DFT results

Within MS1, PuSi2 (space group Cmmm) (remark: doubtful: it includes the strain energy of another functional's geometry) is found to have an E_f of -0.45 eV atom⁻¹.

La4W6O23F (space group P-1) was studied in HSE06, where its theoretical energy gap equals 2.14 eV.

SrMgNiP2O8 (space group P-1, triclinic) (at 600 K) was studied in r2SCAN+U, where its lattice thermal conductivity κ_L of an individual 100 nm crystallite along the a axis equals 1.7 W/(m K), its lattice thermal conductivity along the b axis within a single 100 nm grain equals 1.4 W/(m K) and its lattice thermal conductivity along the c axis within a single 100 nm grain equals 1.4 W/(m K).

AuCuS2F2 (space group P2/m, monoclinic) (1 + 1 superlattice) was studied in r2SCAN+D3(BJ), where its electronic density of states near the Fermi level (within about 0.4 eV) equals 0.504 states/eV per atom.

Within EAM (force field), CoNi2Cu (space group R-3m) is found to have a mean atomic volume of 11.2 Å3/atom.

A neutral Ge vacancy in chalcopyrite CdGeP2 (space group I-42d) (Ge-rich) was studied in r²SCAN (remark: ends as P on Ge's site beside a vacancy of P), where its Δμ_tot equals 0.0 μB.

Within rVV10, C6Al2Cl10N2S4 (space group P-1, triclinic) (at 1.5 GPa) (remark: doubtful) is found to have an electron effective mass of 1.69 m_e.

PtCuAgIn (space group F-43m) was studied in r²SCAN, where its D(E_F) equals 0.31 per eV per atom.

Within r²SCAN, Sn4ZnPd3Sr2 (space group P-4m2, tetragonal) is found to have a CIE 1976 lightness of 80, an a* coordinate in CIELAB color space of -1, a b* of 12 and a C* of 12.

Within r2SCAN with spin–orbit coupling, free holes in Fe4TiSi3 (space group P4/mmm, tetragonal) (remark: The undoped crystal's own electrons and holes change the coefficient by 10 μV/K or more up to 10¹⁹ per cm³ at 300 K, up to 10²⁰ at 600 K and up to 10²⁰ at 900 K, and the second set's often at heavier doping and lower temperature too. Those values hang on the gap, and on giving electrons and holes the same relaxation time. HSE06 gives these bands a gap of 1.10 eV) is found to have a S (600 K, doping 1e+18 cm⁻³) of 154 μV K⁻¹, a S (600 K, doping 1e+19 cm⁻³) of 161 μV K⁻¹, a S (600 K, doping 1e+20 cm⁻³) of 169 μV K⁻¹ and a S (600 K, doping 1e+21 cm⁻³) of 64 μV K⁻¹.

Within r2SCAN+rVV10, PtY4AsTe2 (space group P2/m, monoclinic) (remark: metallic, and in good metals electrons carry most of the heat) is found to have a ratio of bulk modulus to shear modulus of 1.98, a speed of longitudinal sound waves of 4.17 km s⁻¹, a shear wave velocity of 2.29 km s⁻¹, an average sound speed v_avg of 2.55 km s⁻¹, a Debye temperature (Θ_D) of 254 K and a κ_min of 0.54 W/(m K).

Within r²SCAN, AlMo6W5 (space group Immm, orthorhombic) is found to have a shortest W–Mo distance of 2.70 Å and a shortest Mo–Al distance of 2.75 Å.